Simulation summary

Li3CrF6 in R3 was studied in r2SCAN+U, Reuss's bound at 300 K, where its B_Reuss at 300 K at the r2SCAN+U level equals 56.3 GPa.